Simulation summary

With HSE06, we obtain for BiInTeS2 in P2_1/m a calculated E_gap of 1.61 eV.

Calculations on MgRhIrGa in F-43m with r2SCAN yield an interband contribution to ε_2 at 0.5 eV of 22, an interband contribution to ε_2 at 0.75 eV of 15, an interband contribution to ε_2 at 1 eV of 11, an interband contribution to ε_2 at 1.25 eV of 10, an interband contribution to ε_2 at 1.5 eV of 12 and an interband contribution to ε_2 at 2 eV of 15.

With r2SCAN+rVV10, we obtain for ScPuBr5 in P2_1/m an electron effective mass of 5.40 m₀.

Calculations on K2RuO2F4 in C2/m with r2SCAN yield an energy above the ground-state hull of 10 meV/atom, an energy of cohesion of 4.07 eV per atom and a density of 3.64 g cm⁻³.